Calculated properties

[DFT-PBEsol] TiInO3 (space group R3c): unit cell volume (hexagonal axes, 30 atoms) = 341.5 Å³
[PET-OMat-S (machine-learned potential)] TiFe2Rh (space group F-43m): cell volume (16 atoms) = 213.1 Å³, volume per atom = 13.32 Å³
[r2SCAN+rVV10] TiNi2Cu (space group Pmmn): unit cell volume (Z = 2) = 93.44 Å³, volume per atom = 11.68 Å³
[DFT (LDA)] Ge2Sc2Te5 (space group P-3m1): unit cell volume (Z = 1) = 244.2 Å³